First-principles data

Within SevenNet-l3i5 (machine-learned potential), Pt2MnSc [#139] is found to have a volume of the unit cell (Z = 2) of 129.1 Å³ and a volume per atom of 16.14 Å³. Mo13Nb3 [#221] was studied in DFT-r2SCAN, where its volume of the unit cell equals 255.8 Å³ and its number of formula units Z equals 1.